{"compound": "Sn3Zn2Sr2", "space_group": "#63", "method": "r2SCAN", "states at the Fermi level per eV per atom of its element (Sr 4d)": 0.28, "states at the Fermi level per eV per atom of its element (Zn 3d)": 0.008, "states at the Fermi level per eV per atom of its element (Sn 5s)": 0.026, "states at the Fermi level per eV per atom of its element (Sn 5p)": 0.29}